Simulation summary

| Compound | Symmetry | Method | Constant-volume heat capacity at 50 K [J/(mol K)] | Constant-volume heat capacity at 100 K [J/(mol K)] | Constant-volume heat capacity at 200 K [J/(mol K)] | Constant-volume heat capacity at 298 K [J/(mol K)] | Constant-volume heat capacity at 600 K [J/(mol K)] | Constant-volume heat capacity at 1000 K [J/(mol K)] |
|---|---|---|---|---|---|---|---|---|
| monoclinic Sc3S4 | C2/m | DFT (r2SCAN) | 22.4 | 78.4 | 137.9 | 156.1 | 170.1 | 172.9 |
| trigonal SrMg2FeH8 | P-3m1 | DFT (r2SCAN) | 20 | 54 | 101 | 139 | 216 | 259 |
| trigonal YAl2Si2 | P-3m1 | DFT (r2SCAN) | 19.0 | 55.5 | 95.5 | 109.5 | 120.5 | 123.0 |
| trigonal Sn2Sb2Te5 | P-3m1 | r2SCAN+rVV10 | 140.4 | 197.1 | 216.9 | 221.4 | 223.2 | 224.1 |
| MgIn2HfO6 | R3 | DFT (r2SCAN) | 28 | 77 | 155 | 195 | 233 | 243 |
| LiGdCl4 | I41/a | DFT (r2SCAN) | 43.8 | 91.2 | 128.4 | 139.2 | 147.0 | 148.8 |
| monoclinic C4H6O7Sr | P2_1 | r2SCAN+rVV10 | 45 | 99 | 164 | 211 | 308 | 367 |
| monoclinic CrVS3 | P2_1/m | DFT (r2SCAN) | 14.0 | 50.5 | 94.5 | 109.5 | 120.5 | 123.0 |